Computed values

formula & symmetry & method & remark & result \\
\hline
MgHg5Se6 & R3 & PBEsol & - & unit cell volume (hexagonal axes, 36 atoms) 1025 Å³ \\
MgMn2O4 & I41/a & PBEsol & not the ground state & unit cell volume (28 atoms) 300.2 Å³ \\
PbCd3Si2O9 & P21/c & r2SCAN & - & volume of the conventional unit cell (Z = 4) 765.0 Å³ \\
RbTiPo2 & C2/c & r²SCAN+rVV10 & - & cell volume V (16 atoms) 641.3 Å³ \\
C14 Laves phase Be2Cr & - & MACE-MPA-0 (machine-learned potential) & - & unit cell volume 105.1 Å³; number of atoms in the cell 12 \\
Pb7SnTe8 & P4/mmm & r2SCAN & - & volume of the unit cell (Z = 1) 553.1 Å³; volume per atom 34.57 Å³ \\
PNO2F6 & C2/m & rev-vdW-DF2 & - & unit cell volume 235.2 Å³; number of formula units Z 2; volume per atom 11.76 Å³ \\
NbPtSe4 & P21/m & LDA & - & conventional cell volume 248.0 Å³; number of formula units Z 2 \\